Calculated properties

| formula | symmetry | theory | result |
|---|---|---|---|
| AgSc₂S₄ | No. 227 | r²SCAN | imaginary dielectric function ε_2 (interband only) at 3 eV 2.8; imaginary dielectric function ε_2 (interband only) at 5 eV 4.6 |
| Gd₃Sn₇ | No. 65 | r²SCAN | imaginary dielectric function ε_2 (interband only) at 0.5 eV 88; imaginary dielectric function ε_2 (interband only) at 0.75 eV 65; imaginary dielectric function ε_2 (interband only) at 1 eV 47; imaginary dielectric function ε_2 (interband only) at 1.25 eV 40; imaginary dielectric function ε_2 (interband only) at 1.5 eV 32; imaginary dielectric function ε_2 (interband only) at 2 eV 24 |